Simulation summary

With the study of adsorption in HSE06+D4 (starting from r²SCAN+rVV10's structures), we obtain for the (010) surface of Ag2CdGeTeS3 (Cm) an O* adsorption energy ΔE_ads (hybrid DFT, HSE06+D4) of 1.44 eV, a S* adsorption energy ΔE_ads (hybrid DFT, HSE06+D4) of 0.19 eV and a ΔE_O* − ΔE_S* at the HSE06-D4 level of 1.247 eV.